Calculated properties

Within PET-MAD-S 1.6 (machine-learned potential), CdSe in Fm-3m (-1.2% biaxial strain in the (110) plane) is found to have a lowest optical phonon frequency at Γ (imaginary shown as negative) of 97.64 cm-1.